Computed values

r2SCAN meta-GGA gives TiTa2C3(0 0 1) surface (Immm, #71) (half a plane of TiC termination above TaC) an electron work function of 3.6 eV.
r2SCAN+rVV10, against HSE06's band edges predicts that the Ga(Ge) defect in ordered GeSe0.5S0.5 (Pmc2_1, #26) has an ionisation energy of the defect's deepest level with respect to the closer band edge of 0.51 eV, an E_C − E_D of 1.16 eV and a dopant acceptor level above the VBM of 0.51 eV.